Computed values

MgZr5Zn6 (Immm) by r²SCAN -> volume-specific absorption cross-section σ_abs/V of a small sphere in H₂O (400–700 nm) 14 μm²/μm³, volume-specific absorption cross-section σ_abs/V of a small sphere in H₂O (700–1350 nm) 4.3 μm²/μm³
Ag2Au3Sn (Cmmm, No. 65) by r²SCAN -> volume-specific absorption cross-section σ_abs/V of a small sphere in H₂O (400–700 nm) 20 μm²/μm³, volume-specific absorption cross-section σ_abs/V of a small sphere in H₂O (700–1350 nm) 2.6 μm²/μm³
LiRuO2 (Pnnm, No. 58) by r²SCAN -> volume-specific absorption cross-section σ_abs/V of a small sphere in H₂O (400–700 nm) 30 μm²/μm³, volume-specific absorption cross-section σ_abs/V of a small sphere in H₂O (700–1350 nm) 5.2 μm²/μm³
La5YIn6 (Immm) by r²SCAN -> volume-specific absorption cross-section σ_abs/V of a small sphere in H₂O (400–700 nm) 17 μm²/μm³, volume-specific absorption cross-section σ_abs/V of a small sphere in H₂O (700–1350 nm) 3.9 μm²/μm³
In7Sn4Bi (C2/m, No. 12) by r²SCAN -> volume-specific absorption cross-section σ_abs/V of a small sphere in H₂O (400–700 nm) 5.4 μm²/μm³, volume-specific absorption cross-section σ_abs/V of a small sphere in H₂O (700–1350 nm) 1.8 μm²/μm³
Sc2Zr (R32) by r²SCAN -> volume-specific absorption cross-section σ_abs/V of a small sphere in H₂O (400–700 nm) 15 μm²/μm³, volume-specific absorption cross-section σ_abs/V of a small sphere in H₂O (700–1350 nm) 5.3 μm²/μm³
LaCo2Al9 (P6/mmm, No. 191) by r²SCAN -> volume-specific absorption cross-section σ_abs/V of a small sphere in H₂O (400–700 nm) 12 μm²/μm³, volume-specific absorption cross-section σ_abs/V of a small sphere in H₂O (700–1350 nm) 2.6 μm²/μm³
Pd4AgZn15 (P4/mmm) by r²SCAN -> volume-specific absorption cross-section σ_abs/V of a small sphere in H₂O (400–700 nm) 21 μm²/μm³, volume-specific absorption cross-section σ_abs/V of a small sphere in H₂O (700–1350 nm) 2.2 μm²/μm³
La4MgAl2 (R-3m, No. 166) by r²SCAN -> volume-specific absorption cross-section σ_abs/V of a small sphere in H₂O (400–700 nm) 15 μm²/μm³, volume-specific absorption cross-section σ_abs/V of a small sphere in H₂O (700–1350 nm) 5.0 μm²/μm³
Mg3AgZn8 (P3m1, No. 156) by r²SCAN -> volume-specific absorption cross-section σ_abs/V of a small sphere in H₂O (400–700 nm) 7.2 μm²/μm³, volume-specific absorption cross-section σ_abs/V of a small sphere in H₂O (700–1350 nm) 2.6 μm²/μm³
ordered Sr0.5Ca0.5PdSn2 (Amm2, No. 38) by r²SCAN -> volume-specific absorption cross-section σ_abs/V of a small sphere in H₂O (400–700 nm) 16 μm²/μm³, volume-specific absorption cross-section σ_abs/V of a small sphere in H₂O (700–1350 nm) 8.2 μm²/μm³
NiAs-type molybdenum mononitride (P63/mmc, No. 194) by r²SCAN -> volume-specific absorption cross-section σ_abs/V of a small sphere in H₂O (400–700 nm) 15 μm²/μm³, volume-specific absorption cross-section σ_abs/V of a small sphere in H₂O (700–1350 nm) 3.6 μm²/μm³
Mg4In5Sn (P4/mmm, No. 123) by r²SCAN -> volume-specific absorption cross-section σ_abs/V of a small sphere in H₂O (400–700 nm) 5.1 μm²/μm³, volume-specific absorption cross-section σ_abs/V of a small sphere in H₂O (700–1350 nm) 1.3 μm²/μm³
Y2Au7Al12 (P-3) by r²SCAN -> volume-specific absorption cross-section σ_abs/V of a small sphere in H₂O (400–700 nm) 13 μm²/μm³, volume-specific absorption cross-section σ_abs/V of a small sphere in H₂O (700–1350 nm) 4.4 μm²/μm³
Mg6Pd5Bi (Immm, No. 71) by r²SCAN -> volume-specific absorption cross-section σ_abs/V of a small sphere in H₂O (400–700 nm) 22 μm²/μm³, volume-specific absorption cross-section σ_abs/V of a small sphere in H₂O (700–1350 nm) 4.0 μm²/μm³
NbIr6Zn5 (Cmmm) by r²SCAN -> volume-specific absorption cross-section σ_abs/V of a small sphere in H₂O (400–700 nm) 10 μm²/μm³, volume-specific absorption cross-section σ_abs/V of a small sphere in H₂O (700–1350 nm) 6.7 μm²/μm³
La2MgIr4Si3 (P-4m2, No. 115) by r²SCAN -> volume-specific absorption cross-section σ_abs/V of a small sphere in H₂O (400–700 nm) 14 μm²/μm³, volume-specific absorption cross-section σ_abs/V of a small sphere in H₂O (700–1350 nm) 5.5 μm²/μm³
TaNi7As2 (I4/mmm, No. 139) by r²SCAN -> volume-specific absorption cross-section σ_abs/V of a small sphere in H₂O (400–700 nm) 14 μm²/μm³, volume-specific absorption cross-section σ_abs/V of a small sphere in H₂O (700–1350 nm) 3.7 μm²/μm³
Ta2Nb3Mo4 (P-3m1) by r²SCAN -> volume-specific absorption cross-section σ_abs/V of a small sphere in H₂O (400–700 nm) 11 μm²/μm³, volume-specific absorption cross-section σ_abs/V of a small sphere in H₂O (700–1350 nm) 4.2 μm²/μm³
Zr2Pd2Zn (P4/mbm, No. 127) by r²SCAN -> volume-specific absorption cross-section σ_abs/V of a small sphere in H₂O (400–700 nm) 14 μm²/μm³, volume-specific absorption cross-section σ_abs/V of a small sphere in H₂O (700–1350 nm) 5.4 μm²/μm³
TiCu6Zn (C2/m) by r²SCAN -> volume-specific absorption cross-section σ_abs/V of a small sphere in H₂O (400–700 nm) 10 μm²/μm³, volume-specific absorption cross-section σ_abs/V of a small sphere in H₂O (700–1350 nm) 4.0 μm²/μm³
IrAgIn4 (I4/mcm, No. 140) by r²SCAN -> volume-specific absorption cross-section σ_abs/V of a small sphere in H₂O (400–700 nm) 17 μm²/μm³, volume-specific absorption cross-section σ_abs/V of a small sphere in H₂O (700–1350 nm) 4.7 μm²/μm³
HgInF (P4/nmm, No. 129) by r²SCAN -> volume-specific absorption cross-section σ_abs/V of a small sphere in H₂O (400–700 nm) 8.4 μm²/μm³, volume-specific absorption cross-section σ_abs/V of a small sphere in H₂O (700–1350 nm) 2.1 μm²/μm³
ordered Ta0.8Nb0.2Mo (P4/mmm, No. 123) by r²SCAN -> volume-specific absorption cross-section σ_abs/V of a small sphere in H₂O (400–700 nm) 13 μm²/μm³, volume-specific absorption cross-section σ_abs/V of a small sphere in H₂O (700–1350 nm) 4.1 μm²/μm³